Calculated properties

aragonite-type lead carbonate
functional: HSE
calculated lowest direct bandgap: 4.57 eV
measured: band gap = 4.4 eV